Computed values

Cu3 Fe1 Zr4 (space group P4/mmm)
functional: hybrid DFT (HSE06)
density of states within about 0.2 eV of the Fermi level: 0.514 states/eV per atom
spin polarisation near the Fermi level: -15.86 %
largest spin moment on one atom: 2.134 μB

Al3 V2 (110) (space group P4<sub>1</sub>32), film 9.4 angstroms in thickness
functional: WC
density of states within about 0.2 eV of the Fermi level: 0.840 states/eV per atom

Be1 Hg3 Se2 Te2 (space group R3m)
functional: optPBE-vdW
density of states within about 0.2 eV of the Fermi level: 0.054 states/eV per atom

Al3 Au1 Pr1 (space group I4mm)
functional: LDA+U
density of states within about 0.2 eV of the Fermi level: 1.257 states/eV per atom
spin polarisation near the Fermi level: 72.64 %
largest spin moment on one atom: 2.193 μB

Ta3 V1 (space group P4/mmm)
functional: HSE12
density of states within about 0.2 eV of the Fermi level: 1.118 states/eV per atom
mean Fermi velocity: 5.816 10⁵ m/s

ordered VW<sub>0.5</sub>Mo<sub>0.5</sub> (space group Fm-3m), using the Ta<sub>2</sub>WMo cell parameters
functional: SCAN
density of states within about 0.2 eV of the Fermi level: 1.057 states/eV per atom
mean Fermi velocity: 4.611 10⁵ m/s

PdAuIn2 (space group P4/mmm)
functional: HISS
density of states within about 0.2 eV of the Fermi level: 0.241 states/eV per atom
mean Fermi velocity: 10.95 10⁵ m/s

Ti4PAsBiSb (space group P2/m), +3% biaxial strain in the (001) plane
functional: vdW-DF3-opt1
density of states within about 0.2 eV of the Fermi level: 0.639 states/eV per atom
energy relative to the unstrained cell: 15.66 meV/atom
mean in-plane stress, positive in tension: 4.417 GPa

CoPt3Al2 (space group P4mm), on the lattice of CoNi3Al2
functional: DFT (r2SCAN)
density of states within about 0.2 eV of the Fermi level: 0.433 states/eV per atom

In1 Lu1 Ni4 (space group F-43m)
functional: TASK
density of states within about 0.2 eV of the Fermi level: 0.672 states/eV per atom

Ge1 Sc5 Te5 (100) (space group C2/m), film 6.0 angstroms in thickness
functional: DFT (LDA)
density of states within about 0.2 eV of the Fermi level: 0.691 states/eV per atom

Al1 Ca3 In2 (space group P4/mmm)
functional: SCAN
density of states within about 0.2 eV of the Fermi level: 0.456 states/eV per atom

MnFeSe2 (space group P-4m2), -1.5% uniaxial strain along [001]
functional: DFT (LDA)
density of states within about 0.2 eV of the Fermi level: 0.922 states/eV per atom
mean Fermi velocity: 2.329 10⁵ m/s
spin polarisation near the Fermi level: 3.28 %
largest spin moment on one atom: 1.683 μB

Re2GaC (space group P63/mmc), at 5 GPa
functional: DFT (r2SCAN)
density of states within about 0.2 eV of the Fermi level: 0.751 states/eV per atom

Pd2Si (space group P-62m)
functional: AM05
density of states within about 0.2 eV of the Fermi level: 0.207 states/eV per atom

Ag1 Al1 Mo3 Ru3 (space group Pmm2)
functional: SOGGA
density of states within about 0.2 eV of the Fermi level: 0.952 states/eV per atom